Computed values

[PBEsol+DMFT at 600 K with a fixed double counting] full-Heusler ScCo₂Ge, double counting: fixed, bands: pbesol, kelvin: 600: magnetic-ion share of the DMFT DOS at the gap edge where that share is smaller (0 if gapless or if a wide band sets the gap) = 0.00 %
[r2SCAN+rVV10] La₂SiN₂S₂ in C222₁, orthorhombic: density ρ = 4.86 g/cm3, formation energy ΔEcp relative to the most competing phases = 178 meV atom⁻¹, energy of cohesion = 6.03 eV per atom, electronic DOS g(EF) = 0.19 per eV per atom
[DD-RSH-CAM] zinc blende InAs, zirconium at the indium position (remark: further charges may be stable): (+1/0) level relative to the valence band maximum = 0.47 eV, donor ionization energy (+1/0) = 0.00 eV
[DFT-r2SCAN] Cd₂HfSnO₆ in R3, rhombohedral, +1.5% (0001) biaxial strain: lowest zone-center optical phonon frequency (negative if imaginary) = 77.39 1/cm, mean clamped-ion dielectric constant = 4.531, n∞ (orientational average) = 2.129, Δn (ne − no) = -0.077